Simulation summary

Y2FeZn [#123]
functional: r2SCAN + spin-orbit coupling
magnetic anisotropy constant: -0.60 MJ/m³
magnetic anisotropy energy: -0.33 meV per magnetic atom
spin magnetisation: 0.22 T

a-GeTeSe (atomic ratio Ge:Te:Se = 34:56.1:9.9)
functional: a learned potential
density: 5.143 g/cm³
number density: 29.754 atoms/nm³
mean coordination: 2.775

Ca2Au4Ga3Sb [#115]
functional: DFT (r2SCAN)
colour CIELAB (L*): 81
colour CIELAB (a*): 1
colour CIELAB (b*): 8
colour CIELAB (C*): 8

Sc4Mg3Cu [#123]
functional: DFT (r2SCAN)
permittivity at 633 nm (ε1): -5.9
permittivity at 633 nm (ε2): 13

C6H8N2O3S [#14]
functional: r2SCAN+rVV10
field gradient Vzz (S): 2.25 ×10²¹ V/m²
field gradient's asymmetry (S): 0.77
quadrupole coupling size (S): 3.78 MHz
highest NQR line (S): 2.07 MHz

Hf3Ir3GaGe2 [P-62m]
functional: DFT (r2SCAN)
unscreened plasma energy of free electrons: 3.45 eV
least unscreened plasma energy over polarisations: 2.09 eV
lowest plasmon: 21.43 eV
sunlight absorbed by an opaque piece: 50 %
daylight through a 10 nm film: 24 %
width of hyperbolic range: 0.16 eV

V4GaC2Sb [#187]
functional: DFT (r2SCAN)
elastic constant (C11): 282 GPa
elastic constant (C12): 101 GPa
elastic constant (C13): 107 GPa
elastic constant (C33): 260 GPa
elastic constant (C44): 60.2 GPa

hexagonal WSi2 [P6222]
functional: AM05
lowest optical phonon at the zone centre (negative if imaginary): 155.8 cm⁻¹

MgSi0.125Ge0.875As2 [#122], random alloy
functional: DFT (r2SCAN)
mixing energy: 0.3 meV/atom
interaction parameter: 0.011 eV per shared site
density: 4.09 g/cm³
volume above Vegard's law: 0.0 %

Lu2Ti4O11 [C2/c], Nb on Ti's site, site 8f at 0.03 0.48 0.4
functional: r2SCAN with HSE06 band edges
zero phonon line (hole capture at charge 0): 3.98 eV
relaxation energy (hole capture at charge 0): 0.94 eV
mean phonon energy (hole capture at charge 0): 69 meV
lower bound on the Huang Rhys factor (hole capture at charge 0): 13.6
classical barrier to nonradiative capture (hole capture at charge 0): 2.43 eV
emission peak if radiative (hole capture at charge 0): 3.03 eV

BaSnSb2 [#140], (100) surface plane, Sb termination above BaSn
functional: r2SCAN+rVV10
outer atoms move out from slab middle (Sb): 0.05 Å

PtGeSe [Pca21], at 600 K
functional: DFT (r2SCAN)
frequency below which heat is carried in 100 nm grains (50%): 66 cm-1
frequency below which heat is carried in 100 nm grains (90%): 124 cm-1

Y5RuPd2 [#55]
functional: DFT (r2SCAN)
field gradient Vzz (Ru): -11.5 ×10²¹ V/m²
field gradient's asymmetry (Ru): 0.02
quadrupole coupling size (Ru): 128 MHz
highest NQR line (Ru): 38.5 MHz
field gradient Vzz (Pd): -2.86 ×10²¹ V/m²
field gradient's asymmetry (Pd): 0.33

Ba3Si4P6 [#11], O(P), Wyckoff position 4f (0.29, 0.0, 0.18), growth conditions most favorable for the defect
functional: r2SCAN with HSE06 band edges
formation energy with Fermi level at valence band top (charge +1): 0.36 eV
formation energy with Fermi level at valence band top (charge 0): 1.43 eV
formation energy with Fermi level at valence band top (charge -1): 3.03 eV

Sb2Se [#11]
functional: r2SCAN+rVV10
field gradient Vzz (Se): -33.6 ×10²¹ V/m²
field gradient's asymmetry (Se): 0.45

NiSn(BO3)2 [#148]
functional: r2SCAN+U
other spins edge below the valence band top: 0.33 eV
other spins edge above the conduction band bottom: 0.08 eV